Within DFT (PBEsol), the Hf_La defect in monoclinic La2Ir2Cu (C2/m) (site fraction 1/12) (remark: doubtful: it relaxed to a cell whose proportions differ from the given one's by over 8%) is found to have a DOS within ~0.4 eV of E_F of 0.638 states/eV per atom.

Within r2SCAN meta-GGA, cubic Rb2CdNiF6 (Fm-3m) (remark: not the ground state) is found to have a lattice parameter a of 8.462 Å.

a-Si0.79Al0.21O0.421N0.983 was studied in r2SCAN+rVV10 (remark: a learned potential made the glass; this method failed its lab check; its conductivities tend to be low), where its κ_AF at 600 K equals 1.62 W/(m·K).

Within r2SCAN meta-GGA, orthorhombic Sr3NiGa2 (Pnma) is found to have a product of resistivity and electron mean free path along the least favourable axis of 67.8 ×10⁻¹⁶ Ω m².